First-principles data

[r2SCAN+rVV10] rock-salt YSb (space group Fm-3m): Y 4d contribution to N(EF) in states per eV per Y atom = 0.13, Sb 5s contribution to N(EF) in states per eV per Sb atom = 0.00, Sb 5p contribution to N(EF) in states per eV per Sb atom = 0.084
[r2SCAN] tetragonal Ag5BaY4 (space group P4/mmm): Ba 5d contribution to N(EF) in states per eV per Ba atom = 0.97, Y 4d contribution to N(EF) in states per eV per Y atom = 0.92, Ag 4d contribution to N(EF) in states per eV per Ag atom = 0.056